First-principles data

With DFT (r2SCAN), we obtain for hexagonal Nd3UO6Cl3 (P6_3/m) an average Bader volume of Nd of 16.5 Å3, an average Bader volume of U of 14.0 Å3, an average Bader volume of O of 12.2 Å3 and an average Bader volume of Cl of 25.5 Å3.